Computed values

## MgTi2Ir2CuAl2 (P-4m2)
DFT (r2SCAN) results
energy above hull: 43 meV/atom
cohesive energy: 5.26 eV/atom
states at Fermi level: 0.51 per eV per atom
unenhanced Sommerfeld coefficient: 9.68 mJ/(mol K²)
density: 8.92 g/cm³
formation energy with spin-orbit coupling: -0.706 eV/atom

## LaAuGa2Al (Imm2)
DFT (r2SCAN) results
energy above hull: 0.0 meV/atom
cohesive energy: 4.07 eV/atom
states at Fermi level: 0.24 per eV per atom
unenhanced Sommerfeld coefficient: 2.85 mJ/(mol K²)
density: 8.13 g/cm³
formation energy with spin-orbit coupling: -0.768 eV/atom

## MgCu2WN4 (I-42m), uniaxial [100] strain of +3%
PBEsol+DMFT results
electronic heat capacity coefficient γ: 11.200 mJ/(mol K²)

## NaCl-type CsBr
DFT (r2SCAN) results
mean linear thermal expansion coefficient at 300 K: 34.60 10⁻⁶/K
mean Grüneisen parameter at 300 K: 1.509
heat capacity at constant pressure at 300 K: 51.86 J/(mol K)
entropy at 298.15 K: 116.70 J/(mol K)
expt.: CsBr (Pm-3m): Grüneisen parameter 1.98, heat capacity 52.93 J/(mol K) (298 K), standard entropy 113 J/(mol K) (298 K); CsBr (cubic, Pm-3m): linear thermal expansion coefficient 48 10⁻⁶/K (single crystal)

## La2Mg3N4 (P6_3/mmc)
PET-MAD, harmonic, on a structure that the potential relaxed and DFT didn't results
ratio of the lowest phonon gap's upper edge to its lower (1 if there is no gap) by a learned potential: 1.16
zero-point energy by a learned potential: 54.3 meV per atom
vibrational entropy at 298 K by a learned potential: 202.5 J/(mol K)

## Ga3Te2 (P-3m1)
PET-MAD, harmonic, at constant volume, on a structure that the potential relaxed and DFT didn't results
harmonic heat capacity at 298 K by a learned potential: 119.5 J/(mol K)

## Ag4ZnIn (C2/m)
DFT (r2SCAN) results
energy above hull: 30 meV/atom
cohesive energy: 2.58 eV/atom
states at Fermi level: 0.22 per eV per atom
unenhanced Sommerfeld coefficient: 3.12 mJ/(mol K²)
density: 9.64 g/cm³

## WRu3Co2 (P-6m2)
PBEsol+DMFT results
electronic heat capacity coefficient γ: 43.458 mJ/(mol K²)